Calculated properties

[r2SCAN meta-GGA] W5Si3 (#140), Ru in dilute solid solution (remark: it replaces W; with a chemical potential of 0.0 eV for the replaced atom): heat of solution from its element = -0.17 eV
[r2SCAN meta-GGA] Zn2Ag4Ca (#139): mean Bader basin volume (Ca) = 13.7 Å³, mean Bader basin volume (Ag) = 21.1 Å³, mean Bader basin volume (Zn) = 15.2 Å³
[r2SCAN meta-GGA] SrCa2PdPt6B2 (R-3m): resistivity times mean free path along worst axis = 38.5 ×10⁻¹⁶ Ω m²
[r²SCAN+rVV10] glassy (In2O3)0.471(SiO2)0.294(ZnO)0.235 (remark: a learned potential made the glass): density = 5.886 g/cm³, Young's modulus = 100.248 GPa, mean coordination of the cations = 5.154, mean bond length = 2.055 Å, formation energy = -2.035 eV/atom
[HSE06 hybrid DFT] MgGe0.25Ti0.75O3 (#148), random mixed crystal: calculated band gap = 5.2 eV
[r²SCAN+rVV10] NaGeSiN3 (#9): energy of formation = -0.8 eV/atom
[r2SCAN meta-GGA] La2Pd2Ge (C2/c): quadrupole coupling size (Pd) = 355 MHz, highest NQR line (Pd) = 106 MHz, field gradient Vzz (Ge) = 4.64 ×10²¹ V/m², field gradient's asymmetry (Ge) = 0.14, quadrupole coupling size (Ge) = 22.0 MHz, highest NQR line (Ge) = 3.66 MHz
[r²SCAN+rVV10] BiLa3N (#2): energy above hull = 74 meV/atom, cohesive energy = 5.15 eV/atom, density = 7.77 g/cm³, formation energy with spin-orbit coupling = -1.132 eV/atom
[r²SCAN+rVV10 shifted to the HSE06 gap] KGaPo2 (I4/mcm): refractive index at long wavelengths = 2.99, electronic permittivity = 8.96, refractive index at 589 nm = 4.05, birefringence at long wavelengths = 0.386, birefringence at 589 nm = 0.432, onset of direct absorption at 1 per μm = 1.85 eV
[r²SCAN+rVV10] C7H7NO5U (#2): energy above hull = 173 meV/atom, cohesive energy = 5.40 eV/atom, density = 3.27 g/cm³, formation energy with spin-orbit coupling = -0.861 eV/atom
[HSE06 hybrid DFT] wurtzite AlN (#186), vacancy–carbon complex (V_Al–C_N) (remark: C_N–v_Al can rearrange into a lower defect): metastable transition level above valence band (-1/-2) = 2.40 eV, metastable transition level below conduction band (-1/-2) = 3.19 eV
[r2SCAN meta-GGA] AlZn2Pt8 (#12): states at the Fermi level = 0.73 per eV per atom
[r2SCAN meta-GGA] InZr4GeN2 (#187), (11-20) surface, 4.9 Å film: surface energy = 1.7 J/m2
[r2SCAN meta-GGA] Zr2NiRh (Amm2): absorption of a small sphere in water (400 to 700 nm) = 13 μm²/μm³, absorption of a small sphere in water (700 to 1350 nm) = 4.8 μm²/μm³
[r2SCAN meta-GGA] Ga3AgTi5 (#193): elastic constant (C11) = 223 GPa, elastic constant (C12) = 99.0 GPa, elastic constant (C13) = 49.3 GPa, elastic constant (C33) = 256 GPa, elastic constant (C44) = 57.1 GPa
[HSE06+SOC] AlNa3As2 (#72): undoped carriers of each sign (900 K) = 2.8e+15 per cm³
[r2SCAN meta-GGA] CoLa2Ge3 (#69): net moment = 0.0 μB/atom
[r2SCAN meta-GGA] GaRhMn (#194): electrons per atom (filled shells, Ga 4p) = 2.4, band centre from the Fermi level (filled shells, Ga 4p) = -3.57 eV
[r²SCAN+U] ZrCrBa2O6 (#139): mean electron mass = 0.80 m_e
[vdW-DF3-opt1] HfNb2 (P-6m2): lowest optical phonon at the zone centre (negative if imaginary) = -94.95 cm⁻¹
[r2SCAN meta-GGA] WZn2Ag (P4/mmm): density = 11.68 g/cm³, mean distance to the nearest neighbour = 2.704 Å, lattice constant a = 2.704 Å, lattice constant c = 8.211 Å, mean distance from the Zn site to its 12 nearest neighbours = 2.772 Å
[r2SCAN meta-GGA] ZnNi4La (#216): net moment = 0.1 μB/atom
[r2SCAN meta-GGA] CaGe3 (I4/mmm): phonon energy below which half of the resistivity at 77 K lies = 8.9 meV
[r2SCAN meta-GGA] Ba2CaSn6 (P-3m1): mean Bader basin volume (Ba) = 30.0 Å³, mean Bader basin volume (Ca) = 16.0 Å³, mean Bader basin volume (Sn) = 35.7 Å³